Calculations on ScAg (B2) at Ag richness 0.02 with PBE surface energies in the Wulff construction yield a share of {100} facets of 9.77 %.